SnNi6As (space group P4/mmm) was studied in PBEsol+DMFT, where its Sommerfeld coefficient equals 12.440 mJ/(mol K²).